- barium aluminum zirconium selenide (BaAl$_2$ZrSe$_6$) (space group I$\bar{4}$2m): DFT (PBE) cell volume (Z = 2) 477.0 Å³, volume per atom 23.85 Å³
- titanium niobium nitride (Ti$_{13}$Nb$_3$N$_{16}$) (space group Pm$\bar{3}$m): DFT (r2SCAN) unit-cell volume (64 atoms) 623.4 Å³
- Be2SnSiAs4 (space group I-4): HISS cell volume V 323.6 Å³, number of formula units Z 2
- Na-Sr-Bi compound NaSrBi (space group P$\bar{6}$2m): DFT (PBEsol) unit cell volume 293.8 Å³, number of atoms in the cell 9
- C16H28Cl2Pt (space group P-1): r2SCAN+rVV10 unit-cell volume (47 atoms) 387.8 Å³
- Pb2Mn2S3Te (space group Pm): DFT (PBEsol) unit-cell volume (8 atoms) 203.0 Å³
- Cs2CdGe3S8 (space group P212121): r2SCANh conventional cell volume (Z = 4) 1676 Å³, volume per atom 29.93 Å³
- NiGe (space group P4/nmm): r2SCAN+rVV10 unit cell volume (4 atoms) 51.32 Å³
- AuFeO2 (space group C2/m): DFT (PBEsol) unit cell volume (8 atoms) 94.19 Å³, volume per atom 11.77 Å³
- TlBa$_2$O$_3$Br (space group P4/nmm): DFT (r2SCAN) volume of the conventional unit cell (Z = 2) 296.4 Å³
- Ti2TaMo5 (space group P4/mmm): DFT (r2SCAN) conventional cell volume (16 atoms) 254.5 Å³
- Ga$_6$InP$_2$Sb$_5$ (space group R3m): DFT (PBEsol) volume of the unit cell (hexagonal axes) 1129 Å³, number of atoms in the cell 42
- L12 AgAu$_3$: PET-MAD-S 1.6 (machine-learned potential) volume of the unit cell 70.75 Å³, number of formula units Z 1, volume per atom 17.69 Å³
- Hf-Fe-Al compound Hf$_3$FeAl$_4$ (space group P4/mmm): MS-B86bl volume of the unit cell (Z = 1) 134.2 Å³, volume per atom 16.77 Å³
- U-Fe-Pt-Ga compound U$_3$Fe$_2$PtGa$_3$ (space group P$\bar{6}$): DFT (PBEsol) (remark: doubtful) cell volume 149.3 Å³, number of formula units Z 1
- calcium strontium zinc nitride (CaSrZnN$_2$) (space group I4mm): DFT (PBEsol) volume of the conventional unit cell 172.8 Å³, number of formula units Z 2, volume per atom 17.28 Å³
- C15 CaPd2 (space group Fd-3m): MACE-MPA-0 (machine-learned potential) unit-cell volume 466.1 Å³, number of atoms in the cell 24
- Li2CuO2 (space group Immm): r2SCAN+U cell volume V 97.10 Å³, number of atoms in the cell 10
- Si$_2$GeO$_6$ (space group C2): DFT (r2SCAN) volume of the unit cell (Z = 2) 233.0 Å³, volume per atom 12.95 Å³
- Sc$_6$Sb$_5$Se (space group C2/m): DFT (r2SCAN) unit-cell volume 590.4 Å³, number of atoms in the cell 24
- MgCu2SiS4 (space group I-42m): DFT (r2SCAN) unit-cell volume 297.3 Å³, number of formula units Z 2
- ReF6 (space group R-3): rVV10 volume of the unit cell (hexagonal axes) 291.5 Å³, number of formula units Z 3
- Hg (space group Fm$\bar{3}$m): r2SCAN+rVV10 unit cell volume (4 atoms) 98.68 Å³
- strontium tungsten fluoride (SrWF$_6$) (space group C2): DFT (PBEsol) volume of the unit cell 272.9 Å³, number of formula units Z 2